Computed values

calcium carbide-I (#139)
functional: r²SCAN
cell volume V: 96.08 Å³
number of atoms in the cell: 6
volume per atom: 16.01 Å³

ThPb (#166)
functional: r²SCAN
cell volume V (hexagonal axes, 6 atoms): 182.1 Å³
volume per atom: 30.35 Å³